With r²SCAN, we obtain for BaGa2H2 (space group No. 164) a rms displacement along one axis at 298 K (Ba) of 0.098 Å, a rms displacement along one axis at 298 K (Ga) of 0.092 Å and a rms displacement along one axis at 298 K (H) of 0.155 Å.